LDA predicts that ScCo2BSi in No. 107 has an electronic DOS in a window of about ±0.2 eV centered on the Fermi energy of 0.384 states/eV per atom. optB88-vdW gives NbMo5PtIr in Pmm2 an electronic DOS in a window of about ±0.2 eV centered on the Fermi energy of 1.223 states/eV per atom. r2SCAN-L gives Ca4RhSn3 in No. 25 an electronic DOS in a window of about ±0.2 eV centered on the Fermi energy of 0.537 states/eV per atom.